Calculated properties

When Ti3MoN2 [C2221] is calculated with PET-OMat-S (machine-learned potential), the cell volume is 300.7 Å³ and the number of formula units Z is 4.

When ε-CoSi is calculated with DFT-r2SCAN, the unit-cell volume (Z = 4) is 84.25 Å³.

We ran TM on LaGaSe2 [Pmn21] and found that its volume of the unit cell (8 atoms) is 194.6 Å³ and its volume per atom is 24.32 Å³.

We ran DFT-r2SCAN on TiMnNiAl [#216] and found that its volume of the conventional unit cell (Z = 4) is 198.8 Å³ and its volume per atom is 12.43 Å³.

When Y2Ni2In [#71] is calculated with DFT-PBEsol, the unit-cell volume is 193.5 Å³, the number of atoms in the cell is 10 and the volume per atom is 19.35 Å³.

When CeHI2 [#160] is calculated with r²SCAN+D3(BJ), the volume of the unit cell (hexagonal axes) is 350.1 Å³ and the number of formula units Z is 3.

We ran DFT-r2SCAN on Ag2RuTaO6 [P21/c] and found that its cell volume V (Z = 2) is 232.0 Å³.

We ran PET-MAD-S 1.6+D3(BJ) (machine-learned potential) on AlInSe5 [#9] and found that its cell volume (28 atoms) is 739.5 Å³.

When Hg2STe [#160] is calculated with AM05, the unit-cell volume (hexagonal axes) is 352.4 Å³, the number of formula units Z is 3 and the volume per atom is 29.37 Å³.

When Mn2GeO6 [Pmma] is calculated with DFT-r2SCAN, the volume of the conventional unit cell (Z = 4) is 331.9 Å³ and the volume per atom is 9.220 Å³.

When NiAu6 [#12] is calculated with DFT-r2SCAN, the conventional cell volume (Z = 2) is 235.2 Å³ and the volume per atom is 16.80 Å³.

We ran r²SCAN+rVV10 on Sr8GeBi5 [I-4] and found that its volume of the unit cell (Z = 2) is 1015 Å³ and its volume per atom is 36.26 Å³.

When HfAuZn2 [Immm] is calculated with SOGGA, the unit-cell volume (8 atoms) is 125.9 Å³.

We ran DFT-r2SCAN on Na2ZnSiS4 [#7] and found that its volume of the conventional unit cell is 354.9 Å³, its number of formula units Z is 2 and its volume per atom is 22.18 Å³.

We ran HSEsol on Mg3O(CO3)2 [#189] and found that its unit cell volume is 130.6 Å³ and its number of formula units Z is 1.

When C11H10Cl2CuIN2S2 [#2] is calculated with r²SCAN+rVV10, the volume of the conventional unit cell is 789.4 Å³ and the number of formula units Z is 2.

When Ru8PdZn7Sb8 [#225] is calculated with r²SCAN+rVV10, the unit cell volume (96 atoms) is 1695 Å³.

We ran DFT-PBEsol on MnFe2Pt2Ni5 [#123] and found that its cell volume V is 118.6 Å³, its number of atoms in the cell is 10 and its volume per atom is 11.86 Å³.

We ran RPBE on CaFeSi2O6 hedenbergite and found that its unit-cell volume (40 atoms) is 480.8 Å³.

We ran SCAN+rVV10 on TiPt2S3Se3 [#156] and found that its unit cell volume (Z = 1) is 183.6 Å³.

We ran r²SCAN+rVV10 on LaHBrF [#166] and found that its volume of the conventional unit cell (hexagonal axes, Z = 6) is 457.4 Å³.

We ran DFT-PBE on Al2Ga2SiO8 [#12] and found that its unit cell volume (Z = 2) is 267.1 Å³.

We ran r²SCAN+D3(BJ)-ATM on 1T-HfS2 [#164] and found that its cell volume V is 67.67 Å³, its number of atoms in the cell is 3 and its volume per atom is 22.56 Å³.

When ordered Ba0.5Sr0.5Hf0.5Ti0.5O3 [#47] is calculated with PET-MAD-S 1.6+D3(BJ) (machine-learned potential), the volume of the conventional unit cell (10 atoms) is 131.8 Å³.

We ran SevenNet-l3i5 (machine-learned potential) on PuCl3 [#194] and found that its unit cell volume is 188.7 Å³ and its number of formula units Z is 2.

We ran DFT-PBE on GaAlSb2 [#160] and found that its cell volume V (hexagonal axes) is 361.2 Å³ and its number of formula units Z is 3.

We ran DFT-r2SCAN on W2MnB2 [P4/mbm] and found that its unit-cell volume is 106.1 Å³, its number of formula units Z is 2 and its volume per atom is 10.61 Å³.

We ran DFT-r2SCAN on Pt2NiTi3 [R3m] and found that its conventional cell volume (hexagonal axes) is 319.0 Å³ and its number of atoms in the cell is 18.

We ran DFT-PBEsol on TiNb2Sn [#131] and found that its unit cell volume is 143.4 Å³ and its number of formula units Z is 2.

We ran r²SCAN-L on Ba2Al2P2O [#139] and found that its cell volume is 332.9 Å³ and its number of formula units Z is 2.

We ran DFT-r2SCAN on KTa11B4Bi2 [#47] and found that its unit-cell volume (Z = 1) is 302.9 Å³.

When Na3Mg2NbO6 [#12] is calculated with DFT-r2SCAN, the unit-cell volume (24 atoms) is 262.1 Å³.